Simulation summary

compound; functional; remark; result
hexagonal SrIn2P2(0001) covered by tetragonal Ba2SnO4(001); r2SCAN+rVV10 with HSE06 band edges; -; "barrier height for holes going from the film to the substrate -3.27 eV; barrier height for electrons going from the substrate to the film 0.148 eV"
zinc-blende BN(100) covered by cubic BaSnO3(100); r2SCAN+rVV10 with HSE06 band edges; -; "barrier height for holes going from the film to the substrate -0.385 eV; barrier height for electrons going from the substrate to the film -3.59 eV"
rhombohedral Ga2O3(01-12) covered by monoclinic HfSe3(001), lattice match 2; r2SCAN+rVV10 with HSE06 band edges; -; "barrier height for holes going from the film to the substrate 1.92 eV; barrier height for electrons going from the substrate to the film -1.89 eV"
cubic PbS(100) covered by cubic InP(100); r2SCAN+rVV10 with HSE06 band edges; -; barrier height for holes going from the film to the substrate -0.237 eV
P42/mnm SnO2(100) on R-3 SbI3(10-11), fit 2; r2SCAN+rVV10 with HSE06 band edges; -; "barrier height for holes going from the film to the substrate -2.55 eV; barrier height for electrons going from the substrate to the film -1.88 eV"
bixbyite Gd2O3(110) covered by cubic GeTe(100); r2SCAN+rVV10 with HSE06 band edges; 4f levels left out; "barrier height for holes going from the film to the substrate 3.44 eV; barrier height for electrons going from the substrate to the film -1.67 eV"
tetragonal AlGaAs2(112) [zincblende (110)] covered by tetragonal CdSnP2(110), lattice match 3; HSE; not checked against measurements; "barrier height for holes going from the film to the substrate -0.06 eV; barrier height for electrons going from the substrate to the film -0.62 eV"
orthorhombic CaZrO3(001) covered by cation-ordered rock-salt Li3NbO4(110); r2SCAN+rVV10 with HSE06 band edges; -; "barrier height for holes going from the film to the substrate -0.80 eV; barrier height for electrons going from the substrate to the film -0.95 eV"